DFT results

Compound  Space group  Theory  Formation energy [eV/atom]
hexagonal BaSrIn6  P-6m2  r2SCAN meta-GGA  -0.45